First-principles data

CrB-type HfAl(001) slab, outermost layer HfAl, subsurface HfAl by r²SCAN => surface energy γ 1.92 J/m²
Ti2Fe(101) slab [I4/mmm, tetragonal], thickness t = 8.4 Å by LDA (remark: doubtful: it includes the strain energy of another functional's geometry) => surface energy γ 2.56 J/m²